rhombohedral Y₂CaTe₄ (space group #166); r2SCAN+rVV10; cell volume (hexagonal axes, Z = 3): 710.4 Å³
In2AlP3 (space group I-4m2); revTPSS; cell volume: 287.2 Å³; number of atoms in the cell: 12; volume per atom: 23.93 Å³
NbAu4Ag (space group P4/mmm); PBEsol; cell volume: 101.3 Å³; number of atoms in the cell: 6
RbLiZnO2 (space group C2/m); r²SCAN; cell volume (Z = 4): 272.6 Å³; volume per atom: 13.63 Å³
monoclinic PbHf₂KO₆ (space group #15); PBEsol; cell volume (Z = 4): 695.2 Å³; volume per atom: 17.38 Å³
K3NaC4N4 (space group Pm); r²SCAN; cell volume: 428.3 Å³; number of formula units Z: 1; volume per atom: 35.70 Å³
Hf2N2O (space group C2/m); PET-OMat-S+D3(BJ) (machine-learned potential); cell volume: 351.9 Å³; number of atoms in the cell: 30; volume per atom: 11.73 Å³
orthorhombic Pd₅Hf (space group #65); r²SCAN; cell volume: 186.7 Å³; number of atoms in the cell: 12; volume per atom: 15.56 Å³